Calculations on cubic MgHfCoGa in F-43m, No. 216 (with the lattice vectors of MgHfRhGa) with PBEsol+DMFT yield a coefficient of the T-linear term in the electronic heat capacity of 14.688 mJ/(mol K²).
With PBEsol+DMFT, we obtain for Ta2VN3 in P-62c a coefficient of the T-linear term in the electronic heat capacity of 2.502 mJ/(mol K²).
Calculations on orthorhombic V2Pt3 in Immm, No. 71 with PBEsol+DMFT yield a coefficient of the T-linear term in the electronic heat capacity of 13.605 mJ/(mol K²).
With PBEsol+DMFT, we obtain for PtRh2 in P-3m1 a coefficient of the T-linear term in the electronic heat capacity of 13.005 mJ/(mol K²).
Calculations on HfTiNiSi3 in Amm2 with PBEsol+DMFT yield a coefficient of the T-linear term in the electronic heat capacity of 12.324 mJ/(mol K²).
With PBEsol+DMFT, we obtain for orthorhombic NiCuAl in Imma, No. 74 a coefficient of the T-linear term in the electronic heat capacity of 4.812 mJ/(mol K²).
Calculations on hexagonal ScIrNiGa in P63mc, No. 186 with PBEsol+DMFT yield a coefficient of the T-linear term in the electronic heat capacity of 5.952 mJ/(mol K²).
Calculations on tetragonal TiCo2P2 in I4/mmm, No. 139 with PBEsol+DMFT yield a coefficient of the T-linear term in the electronic heat capacity of 19.050 mJ/(mol K²).